First-principles data

When the W-Co-Pt compound WCoPt [Imm2, #44] is calculated with DFT-r2SCAN, the ρλ product along the least favorable axis is 21.8 ×10⁻¹⁶ Ω m².
We ran DFT-r2SCAN on the Ba-Pd-Sn compound Ba₂Pd₅Sn₄ [Fmmm, #69] and found that its ρλ product along the least favorable axis is 23.5 ×10⁻¹⁶ Ω m².
We ran DFT-r2SCAN on the Ru-Ir-Ga compound RuIr₂Ga₃ [Cmmm, #65] and found that its ρλ product along the least favorable axis is 17.1 ×10⁻¹⁶ Ω m².
We ran r²SCAN+rVV10 on thallium chromium plutonium selenide (Tl₃Cr₂PuSe₆) [C2/m, #12] and found that its ρλ product along the least favorable axis is 334 ×10⁻¹⁶ Ω m² and its current spin polarisation P is 100 %.
When the Ca-Pt-Cu compound Ca₂Pt₂Cu [C2/c, #15] is calculated with DFT-r2SCAN, the ρλ product along the least favorable axis is 25.7 ×10⁻¹⁶ Ω m².
We ran DFT-r2SCAN on strontium rhodium phosphide (SrRh₄P₂) [P4₂/mnm, #136] and found that its ρλ product along the least favorable axis is 24.7 ×10⁻¹⁶ Ω m².
We ran DFT-r2SCAN on sodium titanium niobium selenide (NaTiNbSe₄) [Cm, #8] and found that its ρλ product along the least favorable axis is 960 ×10⁻¹⁶ Ω m².
When the Ba-Sr-Pt compound BaSr₂Pt [Cmcm, #63] is calculated with r²SCAN+rVV10, the ρλ product along the least favorable axis is 51.1 ×10⁻¹⁶ Ω m².
We ran DFT-r2SCAN on the La-Zn-In compound La₂ZnIn₈ [P4/mmm, #123] and found that its ρλ product along the least favorable axis is 18.3 ×10⁻¹⁶ Ω m².
We ran DFT-r2SCAN on the Mg-Ag-Au compound Mg₄Ag₃Au [R3̄m, #166] and found that its ρλ product along the least favorable axis is 11.0 ×10⁻¹⁶ Ω m².
When Cs₄AgSb₂Cl₁₂ [R3̄m, #166] is calculated with r²SCAN+rVV10, the ρλ product along the least favorable axis is 300 ×10⁻¹⁶ Ω m².
We ran DFT-r2SCAN on Ca4NiGa [C2/c] and found that its ρλ product along the least favorable axis is 39.2 ×10⁻¹⁶ Ω m² and its current spin polarisation P is 17 %.